Computed values

ScCo6Ge4(10-11) surface [P-6m2, #187], outermost layer Sc, subsurface Co and Ge; r2SCAN; work function φ 3.83 eV
CaNi2Cu4 [I4/mmm], (100) surface, 9.3 Å film; PBEsol; work function φ 4.28 eV
ordered W0.5Mo0.5Pt2(110) surface [P4/mmm, #123], 5.8 Å thick film; SCAN+rVV10; work function φ 5.38 eV
Fe8Co(100) surface [I4/mmm, #139]; r2SCAN; work function φ 3.72 eV